crystal; symmetry; theory; remark; net magnetic moment [μB/formula unit]
TiMnSn2O8; Immm, #71; DFT-LDA; another spin order may be lower; 3.0
CoPdAg2In; P3m1, #156; r²SCAN; another spin order may be lower; 2.11
CaY2GeCl4; P-3m1, #164; r²SCAN; -; 0.00
MgZrRh2; Fm-3m, #225; GGA-PBEsol; -; 0.00
Y11CuGa20O48; C2, #5; r²SCANh; -; 0.00
Ca2Rh3Si; R-3m; r²SCAN; -; 0.00
Sc3Zn; Immm; r²SCAN; -; 0.00
Sr3PbS; Cmcm, #63; r²SCAN; the magnetic order is undecided; 0.5
tetragonal gadolinium dicarbide; -; GGA-PBEsol; in its own antiferromagnetic order; 0.00
SrBeI4; I41/a, #88; r²SCAN+rVV10; -; 0.00
Al2B3; R-3m; r²SCAN; -; 0.00
SbSeI; F-43m; r²SCAN+rVV10; -; 0.00
WGe2; I4/mmm; r²SCAN; -; 0.00
PtBeGe; C2221, #20; r²SCAN; -; 0.00
Cd3Te2S; Cmc21, #36; r²SCAN; -; 0.00
Ca3Ag2Ga9; Immm, #71; r²SCAN; -; 0.00